IrBiS (space group P213) by DFT (PBE) -> conventional cell volume 240.5 Å³, number of atoms in the cell 12
Be3Mg3Se5Te (space group P3m1) by PET-OMat-S+D3(BJ) (machine-learned potential) -> cell volume 264.1 Å³, number of formula units Z 1